{"compound": "Li4CaSn4Te7", "space_group": "P-3m1, no. 164", "method": "r2SCAN+rVV10", "unit cell volume (16 atoms) [Å³]": 458.7}
{"compound": "SrTaN2", "space_group": "R-3m, no. 166", "method": "PBEsol", "unit cell volume (hexagonal axes, Z = 3) [Å³]": 154.8, "volume per atom [Å³]": 12.90}
{"compound": "In3GaO6", "space_group": "R3, no. 146", "method": "PBE", "unit cell volume (hexagonal axes) [Å³]": 379.0, "number of formula units Z": 3, "volume per atom [Å³]": 12.63}
{"compound": "SrZnS2O8", "space_group": "P-3m1, no. 164", "method": "MACE-MPA-0 (machine-learned potential)", "conventional cell volume [Å³]": 167.2, "number of atoms in the cell": 12, "volume per atom [Å³]": 13.94}
{"compound": "corundum-type Ga2O3", "method": "SevenNet-0 (machine-learned potential)", "volume of the conventional unit cell (hexagonal axes, 30 atoms) [Å³]": 301.6, "volume per atom [Å³]": 10.05}
{"compound": "MgSnN2", "space_group": "P3m1, no. 156", "method": "rev-vdW-DF2", "unit cell volume (4 atoms) [Å³]": 57.00, "volume per atom [Å³]": 14.25}
{"compound": "TiO2", "space_group": "P3121", "method": "PET-MAD-S 1.6+D3(BJ) (machine-learned potential)", "volume of the conventional unit cell (Z = 3) [Å³]": 176.4}
{"compound": "BaCaGe4S10", "space_group": "P1, no. 1", "method": "r2SCAN", "cell volume V [Å³]": 370.1, "number of atoms in the cell": 16, "volume per atom [Å³]": 23.13}
{"compound": "CaCdAsH", "space_group": "P63mc", "method": "MACE-MPA-0 (machine-learned potential)", "conventional cell volume [Å³]": 165.1, "number of atoms in the cell": 8}
{"compound": "LuOs2BeC", "space_group": "Cmcm, no. 63", "method": "r2SCAN", "unit cell volume [Å³]": 275.2, "number of formula units Z": 4}
{"compound": "Co4FePt3", "space_group": "I4/mmm, no. 139", "method": "PBE", "unit cell volume (16 atoms) [Å³]": 208.9, "volume per atom [Å³]": 13.05}
{"compound": "K2In2S3Te", "space_group": "C2", "method": "HSE06", "volume of the conventional unit cell [Å³]": 520.4, "number of atoms in the cell": 16}